First-principles data

| crystal | space group | method | result |
|---|---|---|---|
| TaSiGeC | R3m, #160 | PET-OMAD-S (machine-learned potential) | cell volume (hexagonal axes, Z = 3) 198.6 Å³ |
| Sn2InLu | P4/nmm, #129 | HSEsol | cell volume (8 atoms) 190.9 Å³ |
| Al2ScYN4 | P4mm, #99 | DFT (LDA) | cell volume 85.47 Å³; number of atoms in the cell 8 |
| CaSr2F6 | Immm, #71 | DFT-r2SCAN | cell volume 274.3 Å³; number of atoms in the cell 18; volume per atom 15.24 Å³ |
| Mo8Ta | I4/mmm, #139 | MACE-MPA-0 (machine-learned potential) | cell volume (Z = 2) 287.2 Å³ |
| Zn4HgSe4Te | Imm2, #44 | Stillinger-Weber (force field) | cell volume 499.2 Å³; number of formula units Z 2; volume per atom 24.96 Å³ |
| rock-salt CaO | Fm-3m | PET-OMat-S (machine-learned potential) | cell volume (8 atoms) 113.4 Å³ |
| TaHf2C2N | P-3m1, #164 | DFT-r2SCAN | cell volume (Z = 2) 140.5 Å³ |
| YIn3Cu4O8 | R-3m | DFT-r2SCAN | cell volume (hexagonal axes, 48 atoms) 680.4 Å³ |
| Sr4Zn3F14 | P-62m | DFT-PBEsol | cell volume 280.6 Å³; number of formula units Z 1 |
| Ga3MnTi4 | P4/mmm, #123 | DFT-r2SCAN | cell volume 125.3 Å³; number of formula units Z 1 |
| Hg4CdSeTe4 | Imm2, #44 | MACE-MPA-0 (machine-learned potential) | cell volume 713.3 Å³; number of formula units Z 2 |
| NiPtNb | Imm2, #44 | DFT (LDA) | cell volume (Z = 2) 83.40 Å³ |
| TlCl3 | Fdd2, #43 | DFT-r2SCAN | cell volume (Z = 8) 967.7 Å³ |
| IrCo3Ta4Ge4 | R3m, #160 | DFT-PBEsol | cell volume (hexagonal axes, Z = 3) 593.7 Å³ |
| SrSe3 | Pca2_1, #29 | r2SCAN+rVV10 | cell volume (48 atoms) 1361 Å³ |